Simulation summary

| crystal | space group | system | theory | remark | result |
|---|---|---|---|---|---|
| Cd(VO)2(PO4)2 | Fdd2, orthorhombic | - | r²SCAN+U with the gap of HSE06, with independent particles | - | film extinction coefficient at 193 nm 0.77; real part of the film's complex refractive index at 193 nm 2.25 |
| NaClO2 | C2/c, monoclinic | - | r²SCAN | - | hole effective mass along a direction 3° from [10−1] 3.4 m_e; hole effective mass along a direction 2° from [101] 6.7 m_e; mh* along b 16 m_e |
| La2MgRh3Sb4 | P-4m2, tetragonal | - | r²SCAN | - | average Bader charge of La 1.57 e; average Bader charge of Mg 1.57 e; average Bader charge of Rh -0.95 e; average Bader charge of Sb -0.47 e |
| Lu6TeO12 | R-3, rhombohedral | cell parameters taken from Bi6TeO12 | r²SCAN | - | calculated energy gap 2.73 eV |
| mitrofanovite Pt3Te4 | - | for T = 600 K | r²SCAN+rVV10 | metallic, and in good metals electrons carry most of the heat; by r2SCAN, their part is 39 W/(m K) at 300 K; the lattice part leaves out scattering by electrons, so may be too high | lattice component of thermal conductivity (κl) 4.8 W/(m K); κ_lat without phonon-isotope scattering 4.8 W/(m K); phonon thermal conductivity κph in grains of size 100 nm 3.5 W/(m K); phononic thermal diffusivity 2.8 mm²/s; isochoric heat capacity Cv 1.73 MJ/(m³ K); heat-capacity-weighted anharmonic phonon linewidth as a percentage of frequency 1.3 |
| Ag2ZnGa3 | Pmm2, orthorhombic | - | r²SCAN | - | formation energy from the elements 0.12 eV/atom |
| AlAsSSe3 | P1, triclinic | - | QSGW | - | calculated energy gap 2.87 eV |
| CuAlSeS | Cc, monoclinic | - | r²SCAN | - | elastic tensor component C44 48.4 GPa; elastic tensor component C55 48.4 GPa; elastic tensor component C66 22.6 GPa; elastic tensor component C15 -0.9 GPa; elastic tensor component C25 1.9 GPa; elastic tensor component C35 0.3 GPa |
| Sc3SnB | Pm-3m | - | r²SCAN | - | Drude plasma frequency 1.5 eV; RMS Fermi speed 0.26 ×10⁶ m/s; logarithmic average phonon frequency ω_log 28 meV; coupling-weighted RMS phonon energy 39 meV; λ⟨ω²⟩ 240 meV²; phonon energy at which the cumulative electron-phonon coupling λ(ω) reaches half its total 22 meV |
| LiCrO2 (lithium chromium oxide) | Fd-3m, cubic | - | r²SCAN+U | - | magnetization M 0.00 Bohr magnetons per atom |
| CdHgS2 | R3m | - | LDA | doubtful: it includes the strain energy of another functional's geometry | formation energy from the elements -0.47 eV/atom |
| KAg2Cl3 | Immm, orthorhombic | - | r²SCAN | - | lowest zone-center optical phonon frequency (negative if imaginary) 14.64 1/cm; ε∞ (isotropic average) 3.365; isotropically averaged refractive index n(λ → ∞) 1.835 |